Simulation summary

- Pd₅SbTe [P4/mmm]: r²SCAN electrons per atom (filled shells, Te 5s) 1.7, band centre from the Fermi level (filled shells, Te 5s) -12.97 eV, electrons per atom (filled shells, Te 5p) 4.1, band centre from the Fermi level (filled shells, Te 5p) -5.01 eV
- lanthanum metaphosphate (LaP₃O₉) [C222₁]: a search for surface states (r2SCAN) theoretical semilocal surface band gap 4.40 eV
- AuAsF6 [F-43m]: r²SCAN electrons per atom (filled shells, F 2p) 5.5, band centre from the valence band top (filled shells, F 2p) -4.38 eV
- Cu₃BiSe₄ [P4̄3m]: PET-OMat-S (machine-learned potential) formation energy -0.19 eV/atom
- Y2Rh3Ir [R-3m]: r²SCAN mean Bader charge (Y) 1.68 e, mean Bader charge (Rh) -0.75 e, mean Bader charge (Ir) -1.10 e
- BiGaF6 [R-3], +1% biaxial strain in the (11-20) plane: PET-OMAD-S (machine-learned potential) volume 16.0 Å³/atom
- C₈H₁₇N₅O₅Zn [C2]: r²SCAN r2SCAN gap without the coupling 4.68 eV
- TiPt₄ [R3̄m]: r²SCAN formation energy -0.38 eV/atom
- MoIrCo₃Ni₃ [P4̄m2]: HSE06 density of states within about 0.2 eV of the Fermi level 0.334 states/eV per atom, spin polarisation near the Fermi level -0.78 %, largest spin moment on one atom 2.347 μB
- Ag₃Ga₈ [Pm3̄m]: r²SCAN interband ε2 (0.5 eV) 123, interband ε2 (0.75 eV) 112, interband ε2 (1 eV) 70, interband ε2 (1.25 eV) 62, interband ε2 (1.5 eV) 36, interband ε2 (2 eV) 19
- Y₃NiGa₃Ge₂ [P6̄2m]: r²SCAN mean Bader basin volume (Y) 15.7 Å³, mean Bader basin volume (Ni) 16.7 Å³, mean Bader basin volume (Ga) 19.0 Å³, mean Bader basin volume (Ge) 26.0 Å³
- Hf₃Te₂ [I4/mmm], uniaxial strain ∥ [100]: +4.5%, transverse dimensions constant: rVV10 (remark: without LO-TO splitting) highest zone-center phonon frequency 166 cm-1